DFT results

At the DFT-r2SCAN level, PbSn(PO4)2 (space group P2_1/c) shows a field gradient Vzz (Pb) of -25.6 ×10²¹ V/m², a field gradient's asymmetry (Pb) of 0.85, a field gradient Vzz (Sn) of -2.13 ×10²¹ V/m² and a field gradient's asymmetry (Sn) of 0.55.
At the DFT-r2SCAN level, Sr2Si2O5(OH)2·H2O (space group Fdd2) shows a field gradient Vzz (Sr) of -5.10 ×10²¹ V/m², a field gradient's asymmetry (Sr) of 0.77, a quadrupole coupling size (Sr) of 37.6 MHz, a highest NQR line (Sr) of 5.96 MHz, a field gradient Vzz (Si) of -3.92 ×10²¹ V/m² and a field gradient's asymmetry (Si) of 0.64.
According to r2SCAN+rVV10, KMgBi (space group P4/nmm) has a field gradient Vzz (K) of 0.39 ×10²¹ V/m², a field gradient's asymmetry (K) of 0.00, a quadrupole coupling size (K) of 0.563 MHz, a highest NQR line (K) of 0.282 MHz, a field gradient Vzz (Mg) of 0.168 ×10²¹ V/m² and a field gradient's asymmetry (Mg) of 0.00.
At the DFT-r2SCAN level, WNi6Ir (space group Fmmm) shows a field gradient Vzz (W) of 5.78 ×10²¹ V/m².
According to DFT-r2SCAN, RaZr(AsO4)2 (space group C2/m) has a field gradient Vzz (Ra) of -22.8 ×10²¹ V/m², a field gradient's asymmetry (Ra) of 0.09, a field gradient Vzz (Zr) of -6.12 ×10²¹ V/m², a field gradient's asymmetry (Zr) of 0.25, a quadrupole coupling size (Zr) of 26.0 MHz and a highest NQR line (Zr) of 7.72 MHz.
According to r2SCAN+rVV10, K2Ag2SnTe4 (space group Fmm2) has a field gradient Vzz (Sn) of 0.75 ×10²¹ V/m² and a field gradient's asymmetry (Sn) of 0.72.
At the DFT-r2SCAN level, MgCr2Pd8 (space group C2/m) shows a field gradient Vzz (Mg) of -0.32 ×10²¹ V/m², a field gradient's asymmetry (Mg) of 0.47, a quadrupole coupling size (Mg) of 1.56 MHz, a highest NQR line (Mg) of 0.450 MHz, a field gradient Vzz (Cr) of 1.30 ×10²¹ V/m² and a field gradient's asymmetry (Cr) of 0.59.
At the r2SCAN+U+rVV10 level, Mn4SiO4(TeO3)Br2 (space group P2_1/m) shows a field gradient Vzz (Si) of -0.86 ×10²¹ V/m², a field gradient's asymmetry (Si) of 0.87, a field gradient Vzz (Te) of -44.0 ×10²¹ V/m² and a field gradient's asymmetry (Te) of 0.01.
At the DFT-r2SCAN level, YRhPtSi2 (space group P4/nmm) shows a field gradient Vzz (Y) of 2.88 ×10²¹ V/m², a field gradient's asymmetry (Y) of 0.00 and a field gradient's asymmetry (Rh) of 0.00.
At the r2SCAN+U level, K4Mn2O7 (space group C2/m) shows a field gradient Vzz (Mn) of 1.40 ×10²¹ V/m², a field gradient's asymmetry (Mn) of 0.89, a quadrupole coupling size (Mn) of 11.2 MHz and a highest NQR line (Mn) of 3.02 MHz.
According to r2SCAN+U, Sr3Ti2MoO9 (space group C2/m) has a field gradient Vzz (Ti) of -1.09 ×10²¹ V/m², a field gradient's asymmetry (Ti) of 0.03, a quadrupole coupling size (Ti) of 6.48 MHz, a highest NQR line (Ti) of 1.39 MHz, a field gradient Vzz (Mo) of -9.72 ×10²¹ V/m² and a field gradient's asymmetry (Mo) of 0.03.
At the DFT-r2SCAN level, Li3NpSb2Se6 (space group C2/m) shows a field gradient Vzz (Sb) of -1.25 ×10²¹ V/m², a field gradient's asymmetry (Sb) of 0.12, a quadrupole coupling size (Sb) of 16.4 MHz and a highest NQR line (Sb) of 4.90 MHz.